First-principles data

Crystal & Space group & Case & Functional & Remark & Result & expt. \\
\hline
Sc2MgPt2 & Immm & - & r²SCAN & - & wavelength (dip in reflectance) 410 nm; reflectance (dip in reflectance) 38 % & - \\
Al5RhTe3O18 & Cmm2 & (131) face & r²SCAN & - & surface energy 1.58 J/m2 & - \\
TlOs(PO4)2 & P-3 & - & r²SCAN & - & electron density of states mass 8.3 m_e; effective density of conduction states at 300 K 5.9e+20 per cm³; distance to the next conduction band of its spin 0.10 eV; hole mass 5.3 m_e; hole density of states mass 6.5 m_e; effective density of valence states at 300 K 4.1e+20 per cm³ & - \\
Sb2OS2 & P4/nmm & - & r²SCAN+rVV10 & - & field gradient Vzz (O) -1.30 ×10²¹ V/m²; field gradient's asymmetry (O) 0.00; quadrupole coupling size (O) 0.804 MHz; highest NQR line (O) 0.241 MHz & - \\
TlCu2InCl6 & R-3 & -0.75% uniaxial strain along [11-20] & PET-OMat-S (machine-learned potential) & - & volume 28.7 Å³/atom & - \\
cesium potassium calcium fluoride Cs3KCa2F9 & P-3m1 & - & r²SCAN & - & plasma frequency 0.45 eV; rms Fermi velocity 0.36 ×10⁵ m/s; resistivity times mean free path 101 ×10⁻¹⁶ Ω m²; lowest plasma frequency 0.40 eV; highest plasma frequency 0.47 eV; resistivity times mean free path along best axis 96.3 ×10⁻¹⁶ Ω m² & - \\
cesium barium neptunium oxide CsBaNpO4 & I4mm & - & HSE & - & calculated least direct gap 3.31 eV & - \\
ordered Cd0.5Zn0.5Te & P-4m2 & Li on the Cd site, Δμ at the growth limit of lowest defect ΔHf & r²SCAN+rVV10 with HSE06 band edges & - & formation energy with Fermi level in mid gap -0.02 eV & - \\
CaMgP2O7 & P-1 & valence-band holes & r²SCAN with spin–orbit coupling & The holes are so heavy that they may hop rather than move in bands, which the calculation assumes & Seebeck coefficient at 900 K (doping 1e+18 per cm³) 791 μV/K; Seebeck coefficient at 900 K (doping 1e+19 per cm³) 593 μV/K; Seebeck coefficient at 900 K (doping 1e+20 per cm³) 394 μV/K; Seebeck coefficient at 900 K (doping 1e+21 per cm³) 190 μV/K & - \\
zinc iridium tantalum oxide ZnIrTaO6 & P42nm & T = 300 K & r²SCAN & - & cubic forces at classical thermal displacements percent of harmonic 15; four phonon percent of heat carrying phonons scattering 7; tunnelling percent of conductivity 8 & - \\
Li2TiSiO5 & Pnma & - & r²SCAN & - & volume 10.1 Å³/atom & - \\
Ta5CrMn4 intermetallic & P4/mmm & - & r²SCAN & - & electrons per atom (filled shells, Ta 5d) 4.0; band centre from the Fermi level (filled shells, Ta 5d) -2.69 eV; electrons per atom (filled shells, Cr 3d) 5.2; band centre from the Fermi level (filled shells, Cr 3d) -1.70 eV; electrons per atom (filled shells, Mn 3d) 6.0; band centre from the Fermi level (filled shells, Mn 3d) -1.86 eV & - \\
TaCuZn2 intermetallic & P4/mmm & (110) face, slab thickness = 5.9 Å & r²SCAN & - & surface energy 1.99 J/m2 & - \\
NiAlCrO4 & P4122 & - & r²SCAN+U & - & rms displacement along one axis at 0 K (Ni) 0.037 Å; rms displacement along one axis at 0 K (Al) 0.041 Å; rms displacement along one axis at 0 K (Cr) 0.035 Å; rms displacement along one axis at 0 K (O) 0.050 Å & - \\
indium selenide In2Se3 & Cm & without spin polarization & r²SCAN+rVV10 & - & calculated band gap 0.43 eV & In2Se3 (α): band gap 1.2 eV \\
Mg2Ge3O8 & C2/m & O self-interstitial & HSE & - & transition level above valence band (+2/0) 1.15 eV; transition level below conduction band (+2/0) 4.16 eV; transition level above valence band (0/-1) 4.20 eV; transition level below conduction band (0/-1) 1.11 eV; transition level above valence band (-1/-2) 4.63 eV; transition level below conduction band (-1/-2) 0.69 eV & - \\
junction between In0.25Al0.75As0.375P0.625 and Zn0.25Cd0.625Mg0.125S (substrate: GaAs(110)) & - & - & HSE06 with spin–orbit coupling & - & hole barrier from the first layer into the second 1.08 eV; calculated first layer's gap 2.01 eV; calculated second layer's gap 2.55 eV & - \\
KZn2(BO3)Cl2 & R32 & - & r²SCAN & - & electron Frohlich coupling 3.16; electron polaron binding 121 meV; electron polaron mass 0.98 m_e; hole Frohlich coupling 7.85; mean longitudinal polar phonon 37 meV & - \\
h-TiAl2 & - & under biaxial strain of -3% in the (100) plane, other dimensions fixed & HSE03 & - & lowest optical phonon at the zone centre (negative if imaginary) 235.0 cm⁻¹ & - \\
LiCa2CuH6 & Fm-3m & - & r²SCAN & - & highest NQR line (H) 0.019 MHz & - \\
iron gallium germanide Fe5GaGe2 & I4/mmm & - & r²SCAN & metallic, and in good metals electrons carry most of the heat & bulk over shear modulus 2.26; longitudinal sound speed 5.17 km/s; transverse sound speed 2.73 km/s; mean sound speed 3.05 km/s; Debye temperature 387 K; minimum lattice thermal conductivity 1.1 W/(m K) & - \\
ordered In0.8Al0.2P & Imm2 & - & GGA-PBEsol & - & lowest optical phonon at the zone centre (negative if imaginary) 55.19 cm⁻¹ & - \\
KPrSiS4 & P21 & - & r²SCAN+rVV10 & - & elastic constant (C11) 64.6 GPa; elastic constant (C12) 14.9 GPa; elastic constant (C13) 15.7 GPa; elastic constant (C22) 56.9 GPa; elastic constant (C23) 10.2 GPa; elastic constant (C33) 42.4 GPa & - \\
ZrAgAl intermetallic & P-6m2 & uniaxial strain ε = -1.5% along [0001] & GGA-PBEsol & - & density of states within about 0.2 eV of the Fermi level 0.727 states/eV per atom; mean Fermi velocity 3.492 10⁵ m/s; energy relative to the unstrained cell 1.075 meV/atom; uniaxial stress, positive in tension -0.939 GPa & - \\
strontium copper silicide Sr2Cu3Si2 & C2/m & - & r²SCAN & - & volume 19.5 Å³/atom & - \\
BaSi7N10 & Pc & N self-interstitial & r²SCAN with HSE06 band edges & - & unpaired electrons (charge +2) 1; unpaired electrons (charge +1) 2; unpaired electrons (charge 0) 1; unpaired electrons (charge -1) 0.00; unpaired electrons (charge -3) 0.00 & - \\
Sm2Ag2ZnHgGa4 & C222 & - & PET-OMat-S (machine-learned potential) & - & lowest optical phonon at the zone centre (negative if imaginary) 41.57 cm⁻¹ & - \\
La2NiZn3Ga4 intermetallic & P-4m2 & - & r²SCAN & - & quadrupole coupling size (Ni) 2.56 MHz; highest NQR line (Ni) 1.28 MHz & - \\
Au2(SeO3)2(SeO4) & Cmc21 & - & at 0 K, r²SCAN+rVV10 & - & largest clamped Pockels coefficient r 1.84 pm/V; largest clamped n³r 11.5 pm/V; clamped n³r over the permittivity along the field in the best direction 2.66 pm/V & - \\
La3Rh2Cu4 intermetallic & C2/m & - & r²SCAN & - & colour CIELAB (L*) 80; colour CIELAB (a*) -1; colour CIELAB (b*) 2; colour CIELAB (C*) 3 & - \\
CoPd2Ag & P4/mmm & - & HSE & - & calculated band gap 0.00 eV & - \\
cubic ZrRu (110)/cubic CeO2 (110) stack & - & - & r²SCAN+rVV10 with HSE06 band edges & this method failed a lab check: a barrier's change between two metals on one substrate & electron barrier 0.69 eV; hole barrier 2.78 eV & - \\